Simulation summary

crystal & space group & functional & remark & net magnetic moment [μB per formula unit] \\
\hline
Tl₄AgPu₃S₈ & R-3m & r2SCAN+rVV10 & - & 13.00 \\
TaCr₂S₆ & C2/m & rVV10 & other calculations of this phase find no net moment & 4.97 \\
Ca₂ScMnO₅ & Ima2 & r²SCAN & another spin order may be lower & 4.00 \\
Zr4AlSnC2 & P-6m2 & r²SCAN & - & 0.00 \\
CaAuZn₂Al₄ & P4/mmm & r²SCAN & - & 0.00 \\
Rb₂BiNpSe₄ & P2/m & r2SCAN+rVV10 & - & 0.00 \\
TlFeTc2O8 & P-1 & r2SCAN+U & - & 3.0 \\
Ca₃MgAg₃ & Cmcm & GGA-PBEsol & - & 0.00 \\
BaSbH & Imm2 & r2SCAN+rVV10 & - & 0.00 \\
Sc₂Mn₃Ir & C2/m & r²SCAN & - & 2.30 \\
TbY2Pd & Pnma & r²SCAN & 4f moments left out & 0.7 \\
CuMnSeI & Pmm2 & r2SCAN+rVV10 & - & 0.00 \\
NdSm₂Ta₃O₁₂ & C2/c & r²SCAN & 4f moments left out & 0.00 \\
LiZnAsO₄ & Pnma & r²SCAN & - & 0.00 \\
GdAlC & Cmcm & r²SCAN & - & 7.0 \\
YMoO4 & I41/amd & HISS & another spin order may be lower & 1.00 \\